With AFQMC on the volume (with the RPA's size correction), we obtain for Li2AgAsS4 [I-42m] a bulk modulus by AFQMC of 39.6 GPa, a volume by AFQMC of 20.49 Å³ per atom and a correction by AFQMC to the volume of -1.6 %.